DFT results

[at 1064 nm, r2SCAN carried to HSE06's gap by Miller's rule] GaAsO4 (C2221), wavelength: 1064: phase-matched effective d at 1064 nm in the best direction = 0.00 pm/V, phase-matched d²/n³ at 1064 nm = 0.00 pm²/V², powder's d at 1064 nm = 0.19 pm/V, largest d for like polarisations at 1064 nm = 0.26 pm/V